Q: What does DFT (r2SCAN) give for tetragonal TaP (space group I4_1md)?
A: The average volume per atom is 15.7 A^3/atom.

Q: What does r2SCAN+rVV10 give for SrSnS2 (space group P31)?
A: The average volume per atom is 26.6 A^3/atom.

Task: estimate the DFT-LDA result for trigonal BAlP2 (space group P3m1).
Answer: average volume per atom 15.5 A^3/atom

Task: estimate the r2SCAN+rVV10 result for RbZnPS4 (space group I-4).
Answer: average volume per atom 25.4 A^3/atom

Q: What does hybrid DFT (HSE06) give for tetragonal La2Cu2O2SeS (space group P4mm)?
A: The average volume per atom is 17.6 A^3/atom.

Task: estimate the r2SCAN+rVV10 result for Rb2PdS6 (space group Pccm).
Answer: average volume per atom 26.4 A^3/atom

Task: estimate the hybrid DFT (HSE06) result for orthorhombic CsK2BiF6 (space group Cmmm).
Answer: average volume per atom 19.3 A^3/atom

Task: estimate the DFT (r2SCAN) result for cubic AcAgO3 (space group Pm-3m).
Answer: average volume per atom 13.9 A^3/atom

Task: estimate the DFT (r2SCAN) result for tetragonal LaPaO4 (space group P4/mmm).
Answer: average volume per atom 14.0 A^3/atom

Q: What does DFT (r2SCAN) give for rhombohedral Ti3WC4 (space group R-3m)?
A: The average volume per atom is 10.2 A^3/atom.

Task: estimate the DFT (r2SCAN) result for Hf2InC MAX phase.
Answer: average volume per atom 17.6 A^3/atom

Task: estimate the DFT (PBE) result for monoclinic ordered NiSe0.5S2.5 (space group P2_1).
Answer: average volume per atom 24.6 A^3/atom